{"compound": "Sc₂SeS₂", "space_group": "Immm, no. 71", "system": "(103) face, top layer S, then Sc₂Se", "method": "r²SCAN", "tensile surface stress τ averaged over in-plane directions [N/m]": 1.4}
{"compound": "VHfGe", "space_group": "P4/nmm, no. 129", "system": "(001) face, top layer Hf, then Ge", "method": "r²SCAN", "tensile surface stress τ averaged over in-plane directions [N/m]": -2.3}